PET-OMAD-S (machine-learned potential) run on beta-Hg (remark: doubtful: it relaxed to a cell whose proportions differ from the given one's by over 8%) finished: volume of the unit cell = 47.52 Å³, number of atoms in the cell = 2, volume per atom = 23.76 Å³
r2SCAN run on NbWO4 (Pmn21) finished: volume of the unit cell (12 atoms) = 137.2 Å³, volume per atom = 11.44 Å³
r2SCAN run on Zr3GaC2 (P6_3/mmc) finished: volume of the unit cell = 188.8 Å³, number of formula units Z = 2
PBEsol run on TiRuAl4 (Cmmm) finished: volume of the unit cell = 216.6 Å³, number of atoms in the cell = 12